With r2SCAN shifted to the HSE06 gap, we obtain for K2F13 (P-1, No. 2) a refractive index at 589 nm (nearly perpendicular to the ab plane) of 1.36, a refractive index at 589 nm (at 44° from a) of 1.44 and a refractive index at 589 nm (at 39° from b) of 1.89.
Calculations on C20H24N6NiO4 (P-1, No. 2) with r2SCAN+rVV10 yield a nearest neighbours (N–Ni) of 1.84 Å.